Calculated properties

compound; symmetry; functional; average nearest-neighbor distance around K (CN = 15) [Å]; average nearest-neighbor distance around Rb (CN = 15) [Å]
Cs6RbKAu4P4; Cm, #8; hybrid DFT (HSE06); 3.924; 3.959